Computed values

## Ca5Au2 (C2/c)
r²SCAN results
CIELAB lightness L*: 85
CIE 1976 a* coordinate: -2
b*: 1
colour coordinate C* (CIELAB): 2

## YV6Ge6 (Immm)
r²SCAN results
CIELAB lightness L*: 73
CIE 1976 a* coordinate: 1
b*: 2
colour coordinate C* (CIELAB): 2

## Ag4Au2In (C2/m)
r²SCAN results
CIELAB lightness L*: 89
CIE 1976 a* coordinate: -3
b*: 8
colour coordinate C* (CIELAB): 9

## Mg3ZrRh2 (Amm2)
r²SCAN results
CIELAB lightness L*: 77
CIE 1976 a* coordinate: 0.00
b*: 1
colour coordinate C* (CIELAB): 1

## RhIrCuSi (F-43m)
r²SCAN results
CIELAB lightness L*: 78
CIE 1976 a* coordinate: 1
b*: 6
colour coordinate C* (CIELAB): 6

## Mg6InSn5 (Immm)
r²SCAN results
CIELAB lightness L*: 89
CIE 1976 a* coordinate: -5
b*: 1
colour coordinate C* (CIELAB): 5

## Sr2FeO3S (P4/nmm)
r²SCAN results
CIELAB lightness L*: 57
CIE 1976 a* coordinate: 7
b*: 0.00
colour coordinate C* (CIELAB): 7

## Zr3Ir2Pd (Cmmm)
r²SCAN results
CIELAB lightness L*: 76
CIE 1976 a* coordinate: 6
b*: 14
colour coordinate C* (CIELAB): 15